Computed values

With r2SCAN+rVV10, we obtain for Br1 La5 Sb3 (P63/mcm) a nearest-neighbour La–Br distance of 3.15 angstrom, a nearest-neighbour La–Sb distance of 3.29 angstrom and a La–La nearest-neighbor distance of 3.38 angstrom.
Calculations on C15 Nd12 Re5 (P-62m) with r2SCAN yield a C–C nearest-neighbor distance of 1.35 angstrom, a nearest-neighbour Re–C distance of 1.89 angstrom and a nearest-neighbour Nd–C distance of 2.49 angstrom.
Calculations on Al1 Fe1 Hf1 (Imma) with r2SCAN yield a nearest-neighbour Fe–Al distance of 2.54 angstrom, a Fe–Fe nearest-neighbor distance of 2.54 angstrom and a nearest-neighbour Hf–Fe distance of 2.93 angstrom.
Calculations on Bi2In3O8 (C2/m) with r2SCAN yield a nearest-neighbour In–O distance of 2.14 angstrom and a nearest-neighbour Bi–O distance of 2.17 angstrom.
With r2SCAN, we obtain for calcium triphosphide (CaP3) (C2/m) a P–P nearest-neighbor distance of 2.18 angstrom and a nearest-neighbour Ca–P distance of 2.98 angstrom.
With r2SCAN, we obtain for Zr3Cu9Al2 (Immm) a Cu–Cu nearest-neighbor distance of 2.36 angstrom, a nearest-neighbour Cu–Al distance of 2.42 angstrom and a nearest-neighbour Zr–Cu distance of 2.80 angstrom.
With r2SCAN, we obtain for ordered Hf0.5Ti0.5Ru (Fm-3m) a nearest-neighbour Hf–Ru distance of 2.73 angstrom and a nearest-neighbour Ti–Ru distance of 2.73 angstrom.
Calculations on Ag1 Mg1 Sr1 Zn2 (Imm2) with r2SCAN yield a nearest-neighbour Ag–Zn distance of 2.67 angstrom, a Zn–Zn nearest-neighbor distance of 2.67 angstrom, a nearest-neighbour Mg–Zn distance of 2.73 angstrom and a nearest-neighbour Sr–Ag distance of 3.32 angstrom.
With r2SCAN+U, we obtain for F5 Mn3 O1 (Cmmm) a nearest-neighbour Mn–O distance of 1.87 angstrom and a nearest-neighbour Mn–F distance of 2.08 angstrom.
Calculations on Mg3NiIn3Ge2 (P-62m) with r2SCAN yield a nearest-neighbour Ni–In distance of 2.67 angstrom, a nearest-neighbour In–Ge distance of 2.75 angstrom and a nearest-neighbour Mg–Ni distance of 2.78 angstrom.
With r2SCAN, we obtain for Ir3 La6 Pt1 (P21/m) a nearest-neighbour La–Ir distance of 2.80 angstrom and a nearest-neighbour La–Pt distance of 3.03 angstrom.
Calculations on K2MnIn2O6 (C2/m) with r2SCAN+U yield a nearest-neighbour Mn–O distance of 1.94 angstrom, a nearest-neighbour In–O distance of 2.18 angstrom and a nearest-neighbour K–O distance of 2.68 angstrom.
With r2SCAN, we obtain for Li3 Mn2 Pu1 Se6 (C2/m) a nearest-neighbour Mn–Se distance of 2.63 angstrom, a nearest-neighbour Li–Se distance of 2.69 angstrom and a nearest-neighbour Pu–Se distance of 2.81 angstrom.
Calculations on Au6 Ca2 Sb1 (P-3m1) with r2SCAN yield a nearest-neighbour Au–Sb distance of 2.77 angstrom and a nearest-neighbour Ca–Au distance of 3.17 angstrom.
Calculations on As2 Cr1 Hf1 (P-3m1) with r2SCAN yield a nearest-neighbour Cr–As distance of 2.57 angstrom and a nearest-neighbour Hf–As distance of 2.72 angstrom.
With r2SCAN, we obtain for neptunium monoarsenide (NpAs) (Fm-3m) a nearest-neighbour Np–As distance of 2.97 angstrom.